{"compound": "delafossite AgRhO2", "space_group": "R-3m", "method": "WC", "cell volume V (hexagonal axes, Z = 3) [Å³]": 152.0, "volume per atom [Å³]": 12.66}